Simulation summary

Sr4Ir [Cmce, orthorhombic] by r²SCAN+rVV10 -> magnetic moment 0.0 μ_B/atom
LaNi3Ga2 [P6/mmm, hexagonal] by r²SCAN -> electric field gradient (EFG) Vzz at gallium nuclei -8.28 ×10²¹ V/m², ηQ(Ga) 0.45, magnitude of the Ga quadrupole coupling constant 34.2 MHz, Ga NQR frequency ν_NQR (highest line) 17.7 MHz
LaNiPdSb2 [P4/nmm, tetragonal] by r²SCAN -> number of electrons in occupied 5d states per La atom 2.2, La 5d-band center vs. EF (occupied states) -2.72 eV, number of electrons in occupied 4f states per La atom 0.2, La 4f-band center vs. EF (occupied states) -1.79 eV, number of electrons in occupied 3d states per Ni atom 8.9, Ni 3d-band center vs. EF (occupied states) -2.16 eV
MnTiO3 [R3c], at 300 K by r²SCAN+U -> lattice thermal conductivity along the a axis 7.5 W/m-K, κL,b 7.5 W/m-K, lattice thermal conductivity along the c axis 7.4 W/m-K
Ba3AlSb3 [Cmce, orthorhombic], hole carriers by r²SCAN + spin-orbit coupling (remark: The undoped crystal's own electrons and holes change the coefficient by 10 μV/K or more up to 10¹⁸ per cm³ at 600 K and up to 10¹⁹ at 900 K, and the second set's often at heavier doping and lower temperature too. Those values hang on the gap, and on giving electrons and holes the same relaxation time. r2SCAN usually makes a gap too narrow. HSE06 gives these bands a gap of 0.80 eV) -> thermoelectric power at 900 K and a carrier density of 1e+18 cm⁻³ 24 μV K⁻¹, thermoelectric power at 900 K and a carrier density of 1e+19 cm⁻³ 387 μV K⁻¹, thermoelectric power at 900 K and a carrier density of 1e+20 cm⁻³ 286 μV K⁻¹, thermoelectric power at 900 K and a carrier density of 1e+21 cm⁻³ 106 μV K⁻¹
CaLaFeO4 [C222_1, orthorhombic] by r²SCAN -> critical temperature for antiferromagnetic order 375 K, mean-field critical temperature 803 K, Curie–Weiss temperature -746 K, spin wave (SW) bandwidth WSW 92 meV, fastest spin-wave speed 38 km/s, lowest magnon velocity 3.2 km/s [experiment: CaLaFeO4 (phase not stated): Néel temperature 373 K]
NiPbBr6 [R-3, rhombohedral] by GGA-PBEsol -> polycrystalline shear modulus in the Voigt-Reuss-Hill approximation 10.53 GPa, VRH-averaged elastic modulus E 28.27 GPa, second-order elastic constant C11 42.79 GPa, second-order elastic constant C12 21.06 GPa, second-order elastic constant C13 23.71 GPa, second-order elastic constant C33 48.05 GPa
NiPdPtGa [Pmmm] by r²SCAN -> D(EF) with spin-orbit interaction 0.58 per eV per atom
RbGe3TaO9 [P-6c2, hexagonal] by r²SCAN -> n (E ⊥ c) 1.714, nc 1.788
Na3Tl2US6 [C2/m] by r²SCAN -> calculated E_gap 0.0 eV
Sc3PdCu2In3 [P-62m, hexagonal] by r²SCAN -> unscreened Drude plasma energy 3.27 eV, lowest principal unscreened plasma frequency 2.03 eV, lowest plasmon excitation energy 11.98 eV, negative of the ratio of the real to the imaginary part of the permittivity at 633 nm 0.06, solar energy absorption of an opaque layer 45 %, T_lum (film thickness 10 nm) 26 %
LiTlCaF6 [P4_2nm, tetragonal] by r²SCAN shifted to the HSE06 gap -> static index of refraction (electronic only) 1.51, electronic contribution to the dielectric constant 2.28, real refractive index (589 nm) 1.52, optical birefringence (λ → ∞) 0.037, double refraction for 589 nm light 0.038, Abbe number Vd 53